| compound | space group | system | theory | remark | net magnetic moment [μB/atom] |
|---|---|---|---|---|---|
| Cu11O6 | P2_1/c, no. 14 | - | DFT (r2SCAN) | - | 0.00 |
| CdCs2Np2S6 | C2/m, no. 12 | - | r2SCAN+rVV10 | - | 0.00 |
| AlB2BiO6 | R-3, no. 148 | - | r2SCAN0 | - | 0.00 |
| HfMn2Ta | P4/mmm, no. 123 | - | OFR2 | - | 0.12 |
| Fe5GeZr | Pmn2_1, no. 31 | - | DFT (r2SCAN) | - | 1.74 |
| CsVF5 | C2/c | - | r2SCAN+U | - | 0.14 |
| kotoite-type manganese orthoborate | - | - | r2SCAN+U | - | 0.00 |
| MgW2N4 | R-3m | - | DFT (r2SCAN) | - | 0.00 |
| MnSeTe | - | free-standing 2D crystal, bilayer, parallel stacking, Se over Mn | HSE03 | - | 1.05 |
| Mg2Ni3O8 | C2/m, no. 12 | - | r2SCAN+U | - | 0.00 |
| Gd3ScO | Pm-3m | at 4.5 GPa | DFT (PBEsol) | not the ground state | 4.29 |
| C15 HfZn2 | - | - | rVV10 | - | 0.20 |